Simulation summary

Formula  Space group  System  Method  Result
tetragonal Bi2FeO6  P4_2/mnm  -  r²SCAN+U  bismuth electric field gradient (V_zz) 13.5 ×10²¹ V/m²; η_Q(Bi) 0.68; size of the Bi NMR quadrupolar coupling C_Q 138 MHz; position of the highest-frequency peak in the bismuth NQR spectrum 22.1 MHz; iron electric field gradient (V_zz) -2.36 ×10²¹ V/m²; η_Q(Fe) 0.90
orthorhombic Zr3NiO  Cmcm  (021) face, terminated by a half layer of Zr, with Ni beneath  DFT (r2SCAN)  WF 3.85 eV